[r2SCAN+rVV10] HfSnO3 [R-3]: B_0 = 41 GPa
[r2SCAN+U] monoclinic Ba2Co2ClF7 [P21/m]: B_0 = 64 GPa
[MACE-MPA-0 (machine-learned potential)] hexagonal Ca3CuAl3Si2 [P-62m]: B_0 = 63 GPa
[DFT (PBEsol)] triclinic RbTlCa6Nb16O32 [P1]: B_0 = 138 GPa
[r2SCAN meta-GGA] tetragonal Sr2ScO3 [I4mm]: B_0 = 84 GPa
[r2SCAN meta-GGA] hexagonal AgBiO2 [P63/mmc]: B_0 = 99 GPa
[r2SCAN meta-GGA] hexagonal MnIrGe [P-62m]: B_0 = 178 GPa
[r2SCAN+rVV10] C10H5Ag2N3O4 [Cc]: B_0 = 27 GPa
[r2SCAN meta-GGA] monoclinic La2InN3 [C2/c]: B_0 = 95 GPa
[r2SCAN meta-GGA] tetragonal La2Ni3IrSn4 [P-4m2]: B_0 = 107 GPa
[r2SCAN+D4] trigonal Nb2V [P-3m1]: B_0 = 148 GPa
[PET-OMat-S (machine-learned potential)] monoclinic Ti2TaWC4 [P2/m]: B_0 = 285 GPa
[r2SCAN meta-GGA] orthorhombic MnPt3Cu4 [Immm]: B_0 = 191 GPa
[DFT (PBEsol)] tetragonal RbClF [I4/mmm]: B_0 = 22 GPa
[PET-OMat-S (machine-learned potential)] rhombohedral HfTa2CrC3 [R3m]: B_0 = 204 GPa
[r2SCAN+rVV10] monoclinic NaAu2Sb2 [C2/m]: B_0 = 54 GPa